Rb2CaMgBr6 [Fm-3m] / r²SCAN+rVV10 / mean Bader basin volume V_Bader of Rb: 31.2 Å³ / mean Bader basin volume V_Bader of Ca: 13.0 Å³ / mean Bader basin volume V_Bader of Mg: 5.8 Å³ / mean Bader basin volume V_Bader of Br: 40.5 Å³
CaYNi4 [F-43m, no. 216] / r2SCAN meta-GGA / mean Bader basin volume V_Bader of Ca: 12.0 Å³ / mean Bader basin volume V_Bader of Y: 14.9 Å³ / mean Bader basin volume V_Bader of Ni: 15.8 Å³
FrLiPbO3 [P21/m, no. 11] / r2SCAN meta-GGA / mean Bader basin volume V_Bader of Fr: 37.8 Å³ / mean Bader basin volume V_Bader of Li: 2.9 Å³ / mean Bader basin volume V_Bader of Pb: 15.1 Å³ / mean Bader basin volume V_Bader of O: 16.6 Å³
V4W3Ru [Pmmm, no. 47] / r2SCAN meta-GGA / mean Bader basin volume V_Bader of V: 9.9 Å³ / mean Bader basin volume V_Bader of W: 18.4 Å³ / mean Bader basin volume V_Bader of Ru: 18.4 Å³
La2Ag2In3 [Cmcm, no. 63] / r2SCAN meta-GGA / mean Bader basin volume V_Bader of La: 25.5 Å³ / mean Bader basin volume V_Bader of Ag: 24.2 Å³ / mean Bader basin volume V_Bader of In: 28.9 Å³
ZnHf6N3 [P21/m] / r2SCAN meta-GGA / mean Bader basin volume V_Bader of Zn: 22.6 Å³ / mean Bader basin volume V_Bader of Hf: 15.7 Å³ / mean Bader basin volume V_Bader of N: 11.8 Å³
MnCoAl2 [P4/mmm, no. 123] / r2SCAN meta-GGA / mean Bader basin volume V_Bader of Mn: 16.8 Å³ / mean Bader basin volume V_Bader of Co: 18.5 Å³ / mean Bader basin volume V_Bader of Al: 7.4 Å³
FrF4 [P21/c, no. 14] / r2SCAN meta-GGA / mean Bader basin volume V_Bader of Fr: 40.9 Å³ / mean Bader basin volume V_Bader of F: 15.3 Å³